Simulation summary

In21.8Hf8.9Si6.3O63 glass
functional: r2SCAN+rVV10
remark: a learned potential made the glass
harmonic heat capacity (100 K): 0.157 J/(g K)
harmonic heat capacity (150 K): 0.228 J/(g K)
harmonic heat capacity (200 K): 0.282 J/(g K)
harmonic heat capacity (250 K): 0.323 J/(g K)
harmonic heat capacity (300 K): 0.354 J/(g K)
harmonic heat capacity (400 K): 0.394 J/(g K)

SiCN:H glass (45 at.% Si, 22 at.% C, 11 at.% N and 22 at.% H, 2.372 g/cm3)
functional: r2SCAN+rVV10
remark: a learned potential made the glass
harmonic heat capacity (100 K): 0.210 J/(g K)
harmonic heat capacity (150 K): 0.385 J/(g K)
harmonic heat capacity (200 K): 0.547 J/(g K)
harmonic heat capacity (250 K): 0.688 J/(g K)
harmonic heat capacity (300 K): 0.805 J/(g K)
harmonic heat capacity (400 K): 0.977 J/(g K)

non-crystalline iron-tantalum-boron-phosphorus (70 at.% Fe, 5 at.% Ta, 18 at.% B and 7 at.% P)
functional: r²SCAN
remark: a learned potential made the glass
harmonic heat capacity (500 K): 0.450 J/(g K)
harmonic heat capacity (600 K): 0.458 J/(g K)

Si26.7Ca9.8Al4.5O37.2N21.8 glass
functional: r2SCAN+rVV10
remark: a learned potential made the glass
harmonic heat capacity (500 K): 0.931 J/(g K)
harmonic heat capacity (600 K): 0.986 J/(g K)

In12.4Sn12.4Ge10.6O64.6 glass
functional: r2SCAN+rVV10
remark: a learned potential made the glass
harmonic heat capacity (100 K): 0.171 J/(g K)
harmonic heat capacity (150 K): 0.251 J/(g K)
harmonic heat capacity (200 K): 0.314 J/(g K)
harmonic heat capacity (250 K): 0.361 J/(g K)
harmonic heat capacity (300 K): 0.397 J/(g K)
harmonic heat capacity (400 K): 0.443 J/(g K)

La19.9Nb14.4O65.8 glass
functional: r2SCAN+rVV10
remark: a learned potential made the glass
harmonic heat capacity (100 K): 0.182 J/(g K)
harmonic heat capacity (150 K): 0.259 J/(g K)
harmonic heat capacity (200 K): 0.315 J/(g K)
harmonic heat capacity (250 K): 0.355 J/(g K)
harmonic heat capacity (300 K): 0.383 J/(g K)
harmonic heat capacity (400 K): 0.419 J/(g K)

Al20.9Y9.3Si6.6B1.9O61.3 glass
functional: r2SCAN+rVV10
remark: a learned potential made the glass
harmonic heat capacity (100 K): 0.221 J/(g K)
harmonic heat capacity (150 K): 0.357 J/(g K)
harmonic heat capacity (200 K): 0.472 J/(g K)
harmonic heat capacity (250 K): 0.566 J/(g K)
harmonic heat capacity (300 K): 0.640 J/(g K)
harmonic heat capacity (400 K): 0.744 J/(g K)

germanium-tellurium-selenium glass (8 at.% Ge, 27 at.% Te and 65 at.% Se)
functional: r2SCAN+rVV10
remark: a learned potential made the glass
harmonic heat capacity (500 K): 0.268 J/(g K)
harmonic heat capacity (600 K): 0.269 J/(g K)

antimony-tellurium-selenium glass (57 at.% Sb, 28 at.% Te and 15 at.% Se)
functional: r2SCAN+rVV10
remark: a learned potential made the glass
harmonic heat capacity (100 K): 0.176 J/(g K)
harmonic heat capacity (150 K): 0.195 J/(g K)
harmonic heat capacity (200 K): 0.202 J/(g K)
harmonic heat capacity (250 K): 0.206 J/(g K)
harmonic heat capacity (300 K): 0.208 J/(g K)
harmonic heat capacity (400 K): 0.210 J/(g K)

Nb8.8Pb5.4Te19.5O66.3 glass
functional: r2SCAN+rVV10
remark: a learned potential made the glass
harmonic heat capacity (100 K): 0.179 J/(g K)
harmonic heat capacity (150 K): 0.245 J/(g K)
harmonic heat capacity (200 K): 0.294 J/(g K)
harmonic heat capacity (250 K): 0.330 J/(g K)
harmonic heat capacity (300 K): 0.356 J/(g K)
harmonic heat capacity (400 K): 0.391 J/(g K)

Si26.2Ca10.7O63.1 glass
functional: r2SCAN+rVV10
remark: a learned potential made the glass
harmonic heat capacity (500 K): 0.931 J/(g K)
harmonic heat capacity (600 K): 0.984 J/(g K)

amorphous Ge5S81Te14
functional: r2SCAN+rVV10
remark: a learned potential made the glass
harmonic heat capacity (100 K): 0.296 J/(g K)
harmonic heat capacity (150 K): 0.371 J/(g K)
harmonic heat capacity (200 K): 0.419 J/(g K)
harmonic heat capacity (250 K): 0.449 J/(g K)
harmonic heat capacity (300 K): 0.469 J/(g K)
harmonic heat capacity (400 K): 0.491 J/(g K)

Hf28.2Sc7.3Al4.8O29.8N29.8 glass
functional: r2SCAN+rVV10
remark: a learned potential made the glass
harmonic heat capacity (500 K): 0.345 J/(g K)
harmonic heat capacity (600 K): 0.358 J/(g K)

germanium-silicon-selenium glass (43 at.% Ge, 17 at.% Si and 40 at.% Se)
functional: r2SCAN+rVV10
remark: a learned potential made the glass
harmonic heat capacity (500 K): 0.357 J/(g K)
harmonic heat capacity (600 K): 0.361 J/(g K)

amorphous Ge49Te51
functional: r2SCAN+rVV10
remark: a learned potential made the glass
harmonic heat capacity (500 K): 0.245 J/(g K)
harmonic heat capacity (600 K): 0.246 J/(g K)

amorphous Sb38Se57S5
functional: r2SCAN+rVV10
remark: a learned potential made the glass
harmonic heat capacity (100 K): 0.204 J/(g K)
harmonic heat capacity (150 K): 0.234 J/(g K)
harmonic heat capacity (200 K): 0.248 J/(g K)
harmonic heat capacity (250 K): 0.255 J/(g K)
harmonic heat capacity (300 K): 0.259 J/(g K)
harmonic heat capacity (400 K): 0.263 J/(g K)

non-crystalline magnesium-tantalum-nickel (61 at.% Mg, 32 at.% Ta and 7 at.% Ni)
functional: r²SCAN
remark: a learned potential made the glass; the alloy has partly unmixed; some cells are partly ordered
harmonic heat capacity (500 K): 0.317 J/(g K)
harmonic heat capacity (600 K): 0.319 J/(g K)

Si15.9Ba14.7B11.3O47N11 glass
functional: r2SCAN+rVV10
remark: a learned potential made the glass
harmonic heat capacity (100 K): 0.218 J/(g K)
harmonic heat capacity (150 K): 0.299 J/(g K)
harmonic heat capacity (200 K): 0.364 J/(g K)
harmonic heat capacity (250 K): 0.418 J/(g K)
harmonic heat capacity (300 K): 0.463 J/(g K)
harmonic heat capacity (400 K): 0.531 J/(g K)

Zn23.9Sn10.3Ga8.5O57.3 glass
functional: r2SCAN+rVV10
remark: a learned potential made the glass
harmonic heat capacity (100 K): 0.204 J/(g K)
harmonic heat capacity (150 K): 0.294 J/(g K)
harmonic heat capacity (200 K): 0.364 J/(g K)
harmonic heat capacity (250 K): 0.415 J/(g K)
harmonic heat capacity (300 K): 0.452 J/(g K)
harmonic heat capacity (400 K): 0.498 J/(g K)

molybdenum-tungsten-titanium-boron glass (31 at.% Mo, 19 at.% W, 10 at.% Ti and 40 at.% B)
functional: r²SCAN
remark: a learned potential made the glass
harmonic heat capacity (100 K): 0.129 J/(g K)
harmonic heat capacity (150 K): 0.183 J/(g K)
harmonic heat capacity (200 K): 0.220 J/(g K)
harmonic heat capacity (250 K): 0.248 J/(g K)
harmonic heat capacity (300 K): 0.268 J/(g K)
harmonic heat capacity (400 K): 0.293 J/(g K)

amorphous Ta71Hf17Zr12 oxide
functional: r2SCAN+rVV10
remark: a learned potential made the glass
harmonic heat capacity (500 K): 0.356 J/(g K)
harmonic heat capacity (600 K): 0.369 J/(g K)

Ti28.2La6.2O65.6 glass
functional: r2SCAN+rVV10
remark: a learned potential made the glass
harmonic heat capacity (100 K): 0.217 J/(g K)
harmonic heat capacity (150 K): 0.343 J/(g K)
harmonic heat capacity (200 K): 0.442 J/(g K)
harmonic heat capacity (250 K): 0.516 J/(g K)
harmonic heat capacity (300 K): 0.570 J/(g K)
harmonic heat capacity (400 K): 0.640 J/(g K)

amorphous H46Si30N14O10 at 1.978 g/cm³
functional: r2SCAN+rVV10
remark: a learned potential made the glass
harmonic heat capacity (500 K): 1.31 J/(g K)
harmonic heat capacity (600 K): 1.43 J/(g K)

Ti21.4Nb8Si2.6O68 glass
functional: r2SCAN+rVV10
remark: a learned potential made the glass
harmonic heat capacity (500 K): 0.740 J/(g K)
harmonic heat capacity (600 K): 0.770 J/(g K)

Zr30.8La3O66.2 glass
functional: r2SCAN+rVV10
remark: a learned potential made the glass
harmonic heat capacity (100 K): 0.174 J/(g K)
harmonic heat capacity (150 K): 0.274 J/(g K)
harmonic heat capacity (200 K): 0.350 J/(g K)
harmonic heat capacity (250 K): 0.406 J/(g K)
harmonic heat capacity (300 K): 0.446 J/(g K)
harmonic heat capacity (400 K): 0.495 J/(g K)

boron-carbon-nitrogen glass (55 at.% B, 28 at.% C and 17 at.% N, 2.530 g/cm3)
functional: r2SCAN+rVV10
remark: a learned potential made the glass
harmonic heat capacity (500 K): 1.45 J/(g K)
harmonic heat capacity (600 K): 1.61 J/(g K)

amorphous C57N19Si16B8 at 2.788 g/cm³
functional: r2SCAN+rVV10
remark: a learned potential made the glass; the alloy has partly unmixed
harmonic heat capacity (100 K): 0.138 J/(g K)
harmonic heat capacity (150 K): 0.290 J/(g K)
harmonic heat capacity (200 K): 0.449 J/(g K)
harmonic heat capacity (250 K): 0.601 J/(g K)
harmonic heat capacity (300 K): 0.740 J/(g K)
harmonic heat capacity (400 K): 0.968 J/(g K)

non-crystalline tungsten-silicon (79 at.% W and 21 at.% Si)
functional: r²SCAN
remark: a learned potential made the glass; some cells are partly ordered
harmonic heat capacity (100 K): 0.103 J/(g K)
harmonic heat capacity (150 K): 0.127 J/(g K)
harmonic heat capacity (200 K): 0.140 J/(g K)
harmonic heat capacity (250 K): 0.148 J/(g K)
harmonic heat capacity (300 K): 0.153 J/(g K)
harmonic heat capacity (400 K): 0.158 J/(g K)

germanium-silicon-tellurium glass (11 at.% Ge, 23 at.% Si and 66 at.% Te)
functional: r2SCAN+rVV10
remark: a learned potential made the glass
harmonic heat capacity (500 K): 0.247 J/(g K)
harmonic heat capacity (600 K): 0.248 J/(g K)

non-crystalline cobalt-silicon-boron (80 at.% Co, 9 at.% Si and 11 at.% B)
functional: r²SCAN
remark: a learned potential made the glass; some cells are partly ordered
harmonic heat capacity (100 K): 0.232 J/(g K)
harmonic heat capacity (150 K): 0.325 J/(g K)
harmonic heat capacity (200 K): 0.379 J/(g K)
harmonic heat capacity (250 K): 0.411 J/(g K)
harmonic heat capacity (300 K): 0.432 J/(g K)
harmonic heat capacity (400 K): 0.456 J/(g K)

La17Hf14.8Sc5.2O63 glass
functional: r2SCAN+rVV10
remark: a learned potential made the glass
harmonic heat capacity (500 K): 0.366 J/(g K)
harmonic heat capacity (600 K): 0.375 J/(g K)

amorphous Ta57Bi43 oxide
functional: r2SCAN+rVV10
remark: a learned potential made the glass
harmonic heat capacity (500 K): 0.304 J/(g K)
harmonic heat capacity (600 K): 0.313 J/(g K)